Simulation summary

## wurtzite aluminum nitride (P6_3mc), Al-site Ga, Δμ at the growth limit of lowest defect ΔHf
r2SCAN with HSE06 band edges results
formation energy with Fermi level in mid gap: 0.10 eV

## MgCu2SiS4 (I-42m)
PET-OMAD-S (machine-learned potential) results
lowest optical phonon at the zone centre (negative if imaginary): 85.68 cm⁻¹
mean lattice thermal conductivity at 300 K: 4.966 W/(m K)
lattice thermal conductivity across the c axis at 300 K: 5.287 W/(m K)
lattice thermal conductivity along the c axis at 300 K: 4.323 W/(m K)
mean lattice thermal conductivity at 300 K with a single isotope of each element: 5.004 W/(m K)

## Ag3SbS4 (I-42m), Ag vacancy, site 2a at 0 0 0
HSE06 results
transition level above valence band (0/-1): 0.08 eV
transition level below conduction band (0/-1): 1.08 eV

## Ag15CuTaP15N32 (I-4)
r2SCANh results
magnetic moment: 0.00 μB/atom

## Ca4PdPt2Ag (R-3m)
r²SCAN results
colour CIELAB (L*): 84
colour CIELAB (a*): 2
colour CIELAB (b*): 8
colour CIELAB (C*): 8

## LaPt2GaAl (P4/nmm)
r²SCAN results
reflectance (450 nm): 46 %
reflectance (550 nm): 51 %
reflectance (633 nm): 56 %
reflectance (650 nm): 57 %

## TiSe2 (titanium diselenide) (R3m)
r2SCAN+rVV10 results
density: 5.16 g/cm³
energy above competing phases: 46 meV/atom
cohesive energy: 4.70 eV/atom
states at Fermi level: 0.26 per eV per atom
experiment: TiSe2 (P-3m1): cohesive energy 4.49 eV per atom (heats of formation); TiSe2 (hexagonal, P-3m1): density 5.26 g/cm³

## Na3LaAc2S6 (C2/m)
r2SCAN+rVV10 results
electron mass (normal to the ab plane): 0.62 m_e
electron mass (along b): 0.63 m_e
electron mass (along a): 0.63 m_e